{"compound": "delta′-NbN", "space_group": "P63/mmc, hexagonal", "method": "PET-OMAD-S (machine-learned potential)", "lowest optical phonon at the zone centre (negative if imaginary) [cm⁻¹]": 185.6, "mean linear thermal expansion coefficient at 300 K [10⁻⁶/K]": 5.786, "thermal expansion coefficient across the c axis at 300 K [10⁻⁶/K]": 8.799, "thermal expansion coefficient along the c axis at 300 K [10⁻⁶/K]": -0.240, "mean Grüneisen parameter at 300 K": 1.721, "heat capacity at constant pressure at 300 K [J/(mol K)]": 37.70, "observed": "NbN (cubic, Fm-3m): linear thermal expansion coefficient = 10.1 10⁻⁶/K (293 to 1273 K); NbN (fcc, Fm-3m): linear thermal expansion coefficient = 10.1 10⁻⁶/K; NbN (phase not stated): heat capacity = 38.99 J/(mol K) (298.15 K)"}
{"compound": "La2Ni2GeAs", "space_group": "P-6m2, hexagonal", "method": "r²SCAN", "energy above hull [meV/atom]": 41, "cohesive energy [eV/atom]": 4.95, "states at Fermi level [per eV per atom]": 0.50, "unenhanced Sommerfeld coefficient [mJ/(mol K²)]": 7.08, "density [g/cm³]": 7.18}
{"compound": "BaBiBr", "space_group": "P21/m", "method": "r2SCAN+rVV10", "energy above hull [meV/atom]": 0.0, "cohesive energy [eV/atom]": 3.79, "states at Fermi level [per eV per atom]": 0.011, "unenhanced Sommerfeld coefficient [mJ/(mol K²)]": 0.09, "density [g/cm³]": 6.70, "formation energy with spin-orbit coupling [eV/atom]": -1.703}
{"compound": "Ca2GdO3", "space_group": "P-3m1", "method": "r²SCAN", "energy above hull [meV/atom]": 73, "cohesive energy [eV/atom]": 5.89, "states at Fermi level [per eV per atom]": 0.17, "unenhanced Sommerfeld coefficient [mJ/(mol K²)]": 2.40, "density [g/cm³]": 5.65}
{"compound": "YThFe4B4", "space_group": "P4/mmm, tetragonal", "system": "double counting: fixed, bands: pbesol, kelvin: 600", "method": "PBEsol+DMFT at 600 K with a fixed double counting", "magnetic ions' share of the states at the poorer edge of the gap by DMFT, taken as 0 if there is no gap or a wide band sets it [%]": 0.00, "electronic heat capacity coefficient by DMFT [mJ/(mol K²)]": 61}
{"compound": "Ba4AuGa", "space_group": "C2/c, monoclinic", "method": "r²SCAN", "energy above hull [meV/atom]": 52, "cohesive energy [eV/atom]": 2.81, "states at Fermi level [per eV per atom]": 0.80, "unenhanced Sommerfeld coefficient [mJ/(mol K²)]": 11.34, "density [g/cm³]": 5.18, "formation energy with spin-orbit coupling [eV/atom]": -0.406}
{"compound": "RuGeSi", "space_group": "P-62m, hexagonal", "method": "PBEsol+DMFT", "electronic heat capacity coefficient γ [mJ/(mol K²)]": 4.650}
{"compound": "SrLaIrO6", "space_group": "P-31c, trigonal", "method": "r²SCAN", "energy above hull [meV/atom]": 125, "cohesive energy [eV/atom]": 5.35, "states at Fermi level [per eV per atom]": 0.47, "unenhanced Sommerfeld coefficient [mJ/(mol K²)]": 9.90, "density [g/cm³]": 6.11, "formation energy with spin-orbit coupling [eV/atom]": -2.044}
{"compound": "Li3AmP2", "space_group": "P-3m1, trigonal", "method": "r²SCAN", "energy above hull [meV/atom]": 0.0, "cohesive energy [eV/atom]": 3.29, "states at Fermi level [per eV per atom]": 0.51, "unenhanced Sommerfeld coefficient [mJ/(mol K²)]": 7.14, "density [g/cm³]": 5.41, "formation energy with spin-orbit coupling [eV/atom]": -1.019}
{"compound": "Zr5AgSb3", "space_group": "P63/mcm, hexagonal", "method": "r²SCAN", "vibrational entropy (50 K) [J/(mol K)]": 32.4, "vibrational entropy (100 K) [J/(mol K)]": 113.4, "vibrational entropy (200 K) [J/(mol K)]": 241.2, "vibrational entropy (298 K) [J/(mol K)]": 325.8, "vibrational entropy (600 K) [J/(mol K)]": 478.8, "vibrational entropy (1000 K) [J/(mol K)]": 593.1}
{"compound": "B2AsSb", "space_group": "R3m", "method": "PET-OMAD-S (machine-learned potential)", "lowest optical phonon at the zone centre (negative if imaginary) [cm⁻¹]": 103.2, "mean linear thermal expansion coefficient at 300 K [10⁻⁶/K]": 4.489, "thermal expansion coefficient across the c axis at 300 K [10⁻⁶/K]": 6.198, "thermal expansion coefficient along the c axis at 300 K [10⁻⁶/K]": 1.072, "mean Grüneisen parameter at 300 K": 0.788, "heat capacity at constant pressure at 300 K [J/(mol K)]": 73.36}
{"compound": "CaAl2As2", "space_group": "R-3m, rhombohedral", "method": "r²SCAN", "lowest optical phonon at the zone centre (negative if imaginary) [cm⁻¹]": 92.89, "mean linear thermal expansion coefficient at 300 K [10⁻⁶/K]": 9.102, "thermal expansion coefficient across the c axis at 300 K [10⁻⁶/K]": 8.713, "thermal expansion coefficient along the c axis at 300 K [10⁻⁶/K]": 9.882, "mean Grüneisen parameter at 300 K": 1.082, "heat capacity at constant pressure at 300 K [J/(mol K)]": 114.65}
{"compound": "TiAg", "space_group": "Pmma, orthorhombic", "system": "biaxially strained by -1.2% in the (010) plane", "method": "PBEsol+DMFT", "electronic heat capacity coefficient γ [mJ/(mol K²)]": 14.824}
{"compound": "BaCu3Pd4O12", "space_group": "Im-3, cubic", "method": "r2SCAN+U", "energy above hull [meV/atom]": 52, "states at Fermi level [per eV per atom]": 0.18, "unenhanced Sommerfeld coefficient [mJ/(mol K²)]": 8.6, "density [g/cm³]": 7.31}
{"compound": "ordered Y2AgGa0.5Al0.5", "space_group": "R-3m, rhombohedral", "method": "r²SCAN", "energy above hull [meV/atom]": 16, "cohesive energy [eV/atom]": 4.04, "states at Fermi level [per eV per atom]": 0.58, "unenhanced Sommerfeld coefficient [mJ/(mol K²)]": 5.48, "density [g/cm³]": 5.84}
{"compound": "La4UN5", "space_group": "I4, tetragonal", "method": "r²SCAN", "energy above hull [meV/atom]": 15, "cohesive energy [eV/atom]": 6.10, "states at Fermi level [per eV per atom]": 0.37, "unenhanced Sommerfeld coefficient [mJ/(mol K²)]": 8.7, "density [g/cm³]": 8.19, "formation energy with spin-orbit coupling [eV/atom]": -1.600}
{"compound": "AgIn2Al", "space_group": "R3m, rhombohedral", "method": "r²SCAN", "energy above hull [meV/atom]": 124, "cohesive energy [eV/atom]": 2.74, "states at Fermi level [per eV per atom]": 0.32, "unenhanced Sommerfeld coefficient [mJ/(mol K²)]": 3.00, "density [g/cm³]": 7.12}
{"compound": "YbZn2Sb2", "space_group": "P-3m1, trigonal", "method": "r2SCAN+rVV10", "energy above hull [meV/atom]": 0.0, "cohesive energy [eV/atom]": 2.77, "states at Fermi level [per eV per atom]": 0.23, "unenhanced Sommerfeld coefficient [mJ/(mol K²)]": 2.75, "density [g/cm³]": 7.40, "formation energy with spin-orbit coupling [eV/atom]": -0.524}
{"compound": "CaBi2SnO8", "space_group": "Cmmm, orthorhombic", "method": "r²SCAN", "vibrational entropy (50 K) [J/(mol K)]": 19, "vibrational entropy (100 K) [J/(mol K)]": 68, "vibrational entropy (200 K) [J/(mol K)]": 170, "vibrational entropy (298 K) [J/(mol K)]": 256, "vibrational entropy (600 K) [J/(mol K)]": 438, "vibrational entropy (1000 K) [J/(mol K)]": 584}
{"compound": "CaPtBi", "space_group": "P63mc, hexagonal", "method": "r²SCAN", "energy above hull [meV/atom]": 58, "cohesive energy [eV/atom]": 4.16, "states at Fermi level [per eV per atom]": 0.71, "unenhanced Sommerfeld coefficient [mJ/(mol K²)]": 5.04, "density [g/cm³]": 10.25, "formation energy with spin-orbit coupling [eV/atom]": -0.749}
{"compound": "Sc5Ni4Au", "space_group": "P4/mmm, tetragonal", "method": "r²SCAN", "energy above hull [meV/atom]": 11, "cohesive energy [eV/atom]": 4.75, "states at Fermi level [per eV per atom]": 0.73, "unenhanced Sommerfeld coefficient [mJ/(mol K²)]": 17.2, "density [g/cm³]": 6.67, "formation energy with spin-orbit coupling [eV/atom]": -0.543}
{"compound": "ordered HfZr0.5Ti0.5N", "space_group": "Amm2, orthorhombic", "method": "PBEsol+DMFT", "electronic heat capacity coefficient γ [mJ/(mol K²)]": 3.687}
{"compound": "Ba2Cu3RhF12", "space_group": "R-3m", "method": "r2SCAN+U", "energy above hull [meV/atom]": 135, "states at Fermi level [per eV per atom]": 0.46, "unenhanced Sommerfeld coefficient [mJ/(mol K²)]": 19.6, "density [g/cm³]": 5.05}
{"compound": "NbRu4Al3", "space_group": "Cmmm, orthorhombic", "system": "biaxially strained by -1.6% in the (100) plane", "method": "PBEsol+DMFT", "electronic heat capacity coefficient γ [mJ/(mol K²)]": 7.976}
{"compound": "Ti3NO2", "space_group": "P-3m1, trigonal", "method": "PBEsol+DMFT", "electronic heat capacity coefficient γ [mJ/(mol K²)]": 10.638}
{"compound": "Ni15ZnAl4", "space_group": "P4/mmm", "method": "r²SCAN", "energy above hull [meV/atom]": 5, "cohesive energy [eV/atom]": 4.64, "states at Fermi level [per eV per atom]": 0.52, "unenhanced Sommerfeld coefficient [mJ/(mol K²)]": 24.6, "density [g/cm³]": 7.97}
{"compound": "ScV2B6", "space_group": "P6/mmm, hexagonal", "method": "PBEsol+DMFT", "electronic heat capacity coefficient γ [mJ/(mol K²)]": 8.199}
{"compound": "Sc8Fe2In", "space_group": "Imm2, orthorhombic", "method": "r²SCAN", "energy above hull [meV/atom]": 109, "cohesive energy [eV/atom]": 4.07, "states at Fermi level [per eV per atom]": 0.79, "unenhanced Sommerfeld coefficient [mJ/(mol K²)]": 20.6, "density [g/cm³]": 4.17}
{"compound": "BiFe2InO6", "space_group": "R3", "method": "r2SCAN+U", "isochoric heat capacity (50 K) [J/(mol K)]": 33, "isochoric heat capacity (100 K) [J/(mol K)]": 86, "isochoric heat capacity (200 K) [J/(mol K)]": 165, "isochoric heat capacity (298 K) [J/(mol K)]": 202, "isochoric heat capacity (600 K) [J/(mol K)]": 236, "isochoric heat capacity (1000 K) [J/(mol K)]": 244}
{"compound": "SrCuCrSe3", "space_group": "Cmcm, orthorhombic", "method": "r²SCAN", "energy above hull [meV/atom]": 65, "cohesive energy [eV/atom]": 3.93, "states at Fermi level [per eV per atom]": 0.05, "unenhanced Sommerfeld coefficient [mJ/(mol K²)]": 0.78, "density [g/cm³]": 5.71}
{"compound": "VPt7", "space_group": "Fm-3m, cubic", "system": "8 GPa", "method": "PBEsol+DMFT", "electronic heat capacity coefficient γ [mJ/(mol K²)]": 44.688}
{"compound": "FeMn6Pd", "space_group": "Pmm2, orthorhombic", "method": "PBEsol+DMFT", "electronic heat capacity coefficient γ [mJ/(mol K²)]": 41.864}